Simulation summary

1. monoclinic Ta₃Fe₂Si (space group C2/m, #12): r2SCAN unit-cell volume (Z = 20) 1740 Å³, volume per atom 14.50 Å³